First-principles data

Q: What does r2SCAN+rVV10 with HSE06 band edges give for the cubic MgAl$_{2}$O$_{4}$ (100)/cubic Mg$_{3}$NF$_{3}$ (100) heterojunction?
A: The valence band offset ΔE$_{v}$ (positive if lower in Mg$_{3}$NF$_{3}$) is -1.93 eV and the conduction band offset ΔE$_{c}$ (positive if lower in Mg$_{3}$NF$_{3}$) is -0.140 eV.

Task: estimate the r2SCAN+rVV10 with HSE06 band edges result for F-43m SiC(110) on P-3m1 SrMg2As2(0001).
Answer: valence band offset ΔE$_{v}$ (positive if lower in SrMg$_{2}$As$_{2}$) -0.390 eV and conduction band offset ΔE$_{c}$ (positive if lower in SrMg$_{2}$As$_{2}$) -0.0242 eV

Q: What does r2SCAN+rVV10 with HSE06 band edges give for the hexagonal BeO (10$\bar{1}$0)/tetragonal FeGa$_{3}$ (111) heterojunction?
A: The valence band offset ΔE$_{v}$ (positive if lower in FeGa$_{3}$) is -3.89 eV and the conduction band offset ΔE$_{c}$ (positive if lower in FeGa$_{3}$) is 4.78 eV.

Q: What does r2SCAN+rVV10 with HSE06 band edges give for the cubic CdF$_{2}$ (111)/monoclinic MgGeO$_{3}$ (11$\bar{1}$) heterojunction?
A: The valence band offset ΔE$_{v}$ (positive if lower in MgGeO$_{3}$) is -1.64 eV and the conduction band offset ΔE$_{c}$ (positive if lower in MgGeO$_{3}$) is -1.00 eV.

Task: estimate the r2SCAN+rVV10 with HSE06 band edges result for the tetragonal ZnGa$_{2}$S$_{4}$ (100)/orthorhombic Ta$_{3}$N$_{5}$ (110) heterojunction.
Answer: valence band offset ΔE$_{v}$ (positive if lower in Ta$_{3}$N$_{5}$) 0.189 eV and conduction band offset ΔE$_{c}$ (positive if lower in Ta$_{3}$N$_{5}$) 1.53 eV

Q: What does r2SCAN+rVV10 with HSE06 band edges give for I-42d ZnSiAs2(100) on F-43m CuBr(100), fit 2 (remark: this method missed its lab check)?
A: The valence band offset ΔE$_{v}$ (positive if lower in CuBr) is 0.12 eV and the conduction band offset ΔE$_{c}$ (positive if lower in CuBr) is -0.38 eV.

Task: estimate the r2SCAN+rVV10 with dielectric-dependent hybrid r2SCAN band edges result for the cubic ZnS (110)/cubic SiGe (110) heterojunction (remark: not checked against measurements).
Answer: valence band offset ΔE$_{v}$ (positive if lower in SiGe) -2.33 eV and conduction band offset ΔE$_{c}$ (positive if lower in SiGe) 0.62 eV

Task: estimate the r2SCAN+rVV10 with HSE06 band edges result for the cubic AgCl (111)/rhombohedral SnSb$_{2}$Te$_{4}$ (0001) heterojunction.
Answer: valence band offset ΔE$_{v}$ (positive if lower in SnSb$_{2}$Te$_{4}$) -0.396 eV and conduction band offset ΔE$_{c}$ (positive if lower in SnSb$_{2}$Te$_{4}$) 1.74 eV